AM05 gives Ni2MnCu [C2/c] (remark: not the ground state) a total spin moment of 4.40 μB per formula unit. r2SCAN predicts that Zn2SnSiN4 [Pmn21] has a total spin moment of 0.00 μB per formula unit. r2SCAN gives Na8SnO6 [R-3] a total spin moment of 0.00 μB per formula unit. r2SCAN predicts that Al2IrO5 [P-1] has a total spin moment of 0.00 μB per formula unit. HSE06 predicts that MgNb2O6 [Pbcn] has a total spin moment of 0.00 μB per formula unit. r2SCAN predicts that Ba24Sr11YbO36 [Pmm2] (remark: the magnetic order is undecided) has a total spin moment of 0.00 μB per formula unit. r2SCAN gives Li8Hf7N12 [C2/m] a total spin moment of 0.00 μB per formula unit. r2SCAN gives Th9Ni2As9 [I4/mmm] a total spin moment of 0.00 μB per formula unit.